rev-vdW-DF2 run on In2HfBr5I (I4mm, tetragonal) finished: unit cell volume (18 atoms) = 606.7 Å³, volume per atom = 33.71 Å³
r2SCAN+U run on SrMn(CO3)2 (P63/m, hexagonal) finished: conventional cell volume (20 atoms) = 244.4 Å³